Simulation summary

## Fr$_{6}$O$_{2}$IBr (P-6m2)
HISS results
remark: doubtful: it includes the strain energy of another functional's geometry
energy of mixing from Fr3OI and Fr3OBr in the P63/mmc structure: 2.024 meV/atom